{"compound": "columbite-type magnesium metavanadate", "method": "r²SCAN", "electronic permittivity": 5.60, "ionic permittivity": 16.7, "refractive index": 2.37, "birefringence": 0.246, "reflectance below the gap": 0.165, "electronic polarisability [Å³ per formula unit]": 13.1}
{"compound": "YScO3", "space_group": "Imma", "method": "HSE", "electronic permittivity": 4.06, "refractive index": 2.02, "birefringence": 0.051, "reflectance below the gap": 0.113, "electronic polarisability [Å³ per formula unit]": 7.54}
{"compound": "cesium octahydridotriborate (CsB3H8)", "space_group": "Cmcm, orthorhombic", "method": "r²SCAN", "electronic permittivity": 2.50, "refractive index": 1.58, "birefringence": 0.048, "reflectance below the gap": 0.051, "electronic polarisability [Å³ per formula unit]": 11.1, "highest polar longitudinal frequency [cm-1]": 2567}
{"compound": "CdSe2O5", "space_group": "C2/c, monoclinic", "method": "HSE", "electronic permittivity": 3.36, "refractive index": 1.83, "birefringence": 0.234, "reflectance below the gap": 0.086, "electronic polarisability [Å³ per formula unit]": 12.8}
{"compound": "TiAuGa", "space_group": "F-43m, cubic", "method": "HSE", "electronic permittivity": 20.5, "refractive index": 4.53, "birefringence": 0.000, "reflectance below the gap": 0.407, "electronic polarisability [Å³ per formula unit]": 11.4}
{"compound": "RuOF3", "space_group": "P212121", "method": "r²SCAN and HSE06", "electronic permittivity": 6.30, "ionic permittivity": 3.19, "refractive index": 2.51, "birefringence": 1.359, "reflectance below the gap": 0.185, "electronic polarisability [Å³ per formula unit]": 9.19}
{"compound": "KCuTe", "space_group": "P63/mmc, hexagonal", "method": "HSE", "electronic permittivity": 5.71, "refractive index": 2.39, "birefringence": 0.612, "reflectance below the gap": 0.168, "electronic polarisability [Å³ per formula unit]": 12.2}
{"compound": "TaOI2", "space_group": "C2/m, monoclinic", "method": "r²SCAN and r²SCAN+rVV10", "electronic permittivity": 6.47, "ionic permittivity": 13.7, "refractive index": 2.54, "birefringence": 0.559, "reflectance below the gap": 0.190, "electronic polarisability [Å³ per formula unit]": 16.6}